Computed values

Ti10BBi6 [P-31m]; r2SCAN meta-GGA; states at the Fermi level 0.64 per eV per atom
orthorhombic ZrCuTlSe2S [Cmcm]; r2SCAN meta-GGA; bulk modulus 44 GPa
Au8In2Bi [P-1], +1.6% biaxial strain in the (100) plane; DFT (PBEsol); volume 19.8 Å³ per atom
Na7LiCd4SnGe3S16 [P1]; r²SCAN+rVV10; formation energy -0.94 eV per atom
monoclinic TiAgTeO6 [C2/c]; r2SCAN meta-GGA; field gradient Vzz (Te) 4.84 ×10²¹ V/m²; field gradient's asymmetry (Te) 0.03
hexagonal W13Ta3Rb3S32 [P-6]; the study of doping limits (r²SCAN+rVV10, against HSE06's band edges); n-type doping limit below the conduction-band bottom 0.99 eV
tetragonal In5CuTe8 [P-42m], at 600 kelvin; r²SCAN+rVV10; median free path (heat carriers) 23 nm; median speed (heat carriers) 1.4 km/s; median lifetime (heat carriers) 14 ps
LaSc7 [Fm-3m]; r2SCAN meta-GGA; elastic constant (C11) 65.3 GPa; elastic constant (C12) 38.4 GPa; elastic constant (C44) 42.8 GPa
rhombohedral Nb3TiO6 [R-3]; r²SCAN+U; electron Frohlich coupling 1.72; electron polaron binding 120 meV; mean longitudinal polar phonon 68 meV
monoclinic ordered Sc3PSe0.5S1.5 [C2/m]; r2SCAN meta-GGA; shear modulus 64.2 GPa; Young's modulus 158 GPa; Poisson ratio 0.23; density 3.78 g/cm³; hydrostatic bulk modulus 98.0 GPa; universal anisotropy index 0.51
monoclinic Ge5Se6 [C2/m], neutral missing Ge atom (site 3 of 3), supercell size: 33 atoms, chemical potential limit: Ge-rich; SG4 (remark: doubtful: it includes the strain energy of another functional's geometry); formation energy 0.74 eV
ScRhH6 [R-3m]; PET-OMat-S (machine-learned potential); bulk modulus 80 GPa
C15 Os2Np (100) surface, terminated by 2 Os over Np and, on the other side, terminated by Np over 2 Os; r2SCAN meta-GGA; mean surface energy 2.43 J/m²; mean tensile surface stress averaged over directions 1.9 N/m
monoclinic ZnNi2 [C2/m]; r2SCAN meta-GGA; elastic constant (C44) 110 GPa; elastic constant (C55) 61.8 GPa; elastic constant (C66) 123 GPa; elastic constant (C15) 49.1 GPa; elastic constant (C25) -15.3 GPa; elastic constant (C35) -32.9 GPa
orthorhombic CdH2SeBr2 [Cmc21]; r²SCAN+rVV10; mean Bader charge (Cd) 1.01 e; mean Bader charge (H) 0.00 e; mean Bader charge (Se) 0.15 e; mean Bader charge (Br) -0.58 e
monoclinic Ca2P6O17 [P21]; r2SCAN meta-GGA; energy above hull 3 meV/atom; cohesive energy 5.47 eV/atom; density 2.37 g/cm³